Computed values

DFT (PBEsol) run on Ba2LaO3F (space group P4/nmm) finished: cell volume V = 282.1 Å³, number of formula units Z = 2
DFT (PBE) run on HfKS2 (space group R-3m, No. 166) finished: cell volume V (hexagonal axes, 12 atoms) = 267.2 Å³
PET-OMat-S (machine-learned potential) run on NiV2Si2 (space group Immm, No. 71) finished: cell volume V = 127.2 Å³, number of formula units Z = 2, volume per atom = 12.72 Å³
DFT (PBEsol) run on Sn5SiGe6 (space group P3m1, No. 156) finished: cell volume V (12 atoms) = 327.1 Å³
r2SCAN+U run on NaSr5Ni5O15 (space group C2) finished: cell volume V = 634.4 Å³, number of formula units Z = 2, volume per atom = 12.20 Å³
r2SCAN meta-GGA run on MgCuAgF6 (space group P-31c, No. 163) finished: cell volume V (18 atoms) = 228.4 Å³
r2SCAN meta-GGA run on ZnLa3O5Cl (space group P4/nmm, No. 129) finished: cell volume V (Z = 2) = 322.4 Å³
SevenNet-0 (machine-learned potential) run on AuCuK2Cl6 (space group I4/mmm, No. 139) finished: cell volume V = 539.2 Å³, number of atoms in the cell = 20
BLYP run on RuPdGeSi (space group P21) (remark: doubtful: this method may have relaxed the cell to another structure than the given one) finished: cell volume V = 132.0 Å³, number of formula units Z = 2, volume per atom = 16.49 Å³
SCAN+rVV10 run on LuCs3F6 (space group Fm-3m, No. 225) finished: cell volume V (40 atoms) = 928.1 Å³
PET-OMat-S (machine-learned potential) run on Ni2PdPtSi2Ge2 (space group Pm, No. 6) finished: cell volume V = 115.7 Å³, number of formula units Z = 1
r2SCAN meta-GGA run on Be16BC7 (space group Fm-3m, No. 225) finished: cell volume V (Z = 4) = 659.5 Å³, volume per atom = 6.870 Å³